First-principles data

According to r²SCAN+rVV10, triclinic C3H6LiO7P [P-1, No. 2] has an energy above the hull (EAH) of 126 meV atom⁻¹, an E_coh per atom of 4.69 eV atom⁻¹ and a calculated density of 1.93 g cm⁻³. According to HSE06 with spin–orbit coupling, Hg3O2Cl2 [P21/c] has an undoped Seebeck coefficient along the best-conducting direction at 900 K of -677 μV/K, a 900 K undoped thermopower along the axis of second-highest σ of -573 μV/K and an intrinsic S at T = 900 K along the principal axis with the smallest σ of -527 μV/K.